CuCr2O4 (copper(II) chromite) (space group I41/amd, tetragonal) by Boltzmann equation in r²SCAN+U (remark: without scattering by spins) -> ratio of the best direction's lattice thermal conductivity to the worst's at 300 K by the Boltzmann equation in r2SCAN+U 1.15, lattice thermal conductivity in its worst direction at 300 K by the Boltzmann equation in r2SCAN+U 6.02 W/(m K), mean lattice thermal conductivity at 300 K by the Boltzmann equation in r2SCAN+U 6.64 W/(m K), mean lattice thermal conductivity in r2SCAN+U at 300 K in grains of 50 nm 3.9 W/(m K)